## CrTiCN (R3m, rhombohedral)
PET-OMat-S (machine-learned potential) results
B_0: 217 GPa

## CeRh2In (I4/mmm, tetragonal)
PBE results
B_0: 125 GPa